Computed values

## Y3ScO6 (Cmc2_1), self-trapped electron polaron
DFT-r2SCAN results
EST: 0.38 eV
level position below the CBM: 1.17 eV
energy cost of the lattice distortion: 0.79 eV

## hafnium molybdate (P-31c), self-trapped electron polaron
r²SCAN+rVV10 results
EST: 0.38 eV
level position below the CBM: 1.37 eV
energy cost of the lattice distortion: 0.99 eV

## C2H10As2N2O4 (C2/c), self-trapped hole (STH)
r²SCAN+rVV10 results
EST: 0.42 eV
Et − Ev: 1.41 eV
energy cost of the lattice distortion: 0.99 eV
barrier height for site-to-site hopping: 0.12 eV

## MgCdTe2 (I-42d), self-trapped electron polaron
r²SCAN+rVV10 results
remark: no self-trapped carrier was found
EST: 0.00 eV

## Mg4ZnSe5 (R3m), self-trapped electron polaron
r²SCAN+rVV10 results
remark: no self-trapped carrier was found
EST: 0.00 eV

## 2H-WSe2 (P63/mmc), self-trapped electron
r²SCAN+rVV10 results
remark: no self-trapped carrier was found
EST: 0.00 eV

## orthorhombic SrSnO3 (Pnma), self-trapped hole
DFT-r2SCAN results
EST: 0.37 eV
Et − Ev: 1.33 eV
energy cost of the lattice distortion: 0.96 eV
barrier height for site-to-site hopping: 0.14 eV

## Cs2Sn(NH2)6 (P-3), self-trapped electron polaron
r²SCAN+rVV10 results
remark: no self-trapped carrier was found
EST: 0.00 eV

## InSiSe3 (P-31m), self-trapped electron polaron
r²SCAN+rVV10 results
remark: no self-trapped carrier was found
EST: 0.00 eV

## CdZnS2 (Pmc2_1), self-trapped hole (STH)
DFT-r2SCAN results
remark: no self-trapped carrier was found
EST: 0.00 eV

## LiNb6Cl19 (Pmma), self-trapped hole (STH)
r²SCAN+rVV10 results
EST: 0.13 eV
Et − Ev: 0.47 eV
energy cost of the lattice distortion: 0.34 eV

## GeSi2As3 (C2/m), self-trapped electron polaron
r²SCAN+rVV10 results
remark: no self-trapped carrier was found
EST: 0.00 eV

## Tb3WO6(BO3) (P6_3), self-trapped electron polaron
DFT-r2SCAN results
EST: 0.55 eV
level position below the CBM: 1.38 eV
energy cost of the lattice distortion: 0.83 eV

## LiBeN (P2_1/c), self-trapped hole (STH)
DFT-r2SCAN results
EST: 0.07 eV
Et − Ev: 0.99 eV
energy cost of the lattice distortion: 0.92 eV

## C11H10O3 (P2_1), self-trapped electron polaron
r²SCAN+rVV10 results
remark: the carrier may be free
EST: 0.10 eV
level position below the CBM: 0.41 eV
energy cost of the lattice distortion: 0.31 eV

## silver monofluorophosphate (C2/c), self-trapped electron polaron
DFT-r2SCAN results
remark: no self-trapped carrier was found
EST: 0.00 eV